At the DFT (r2SCAN) level, WMnAl [I4mm] (remark: With all its spins parallel, the crystal lies 54 meV per spin above this order in r2SCAN, which is far more than in the model. So its spins don't follow the model, and none of these values can be relied on) shows an average Mn spin magnetic moment within the atomic sphere of 0.61 μ_B.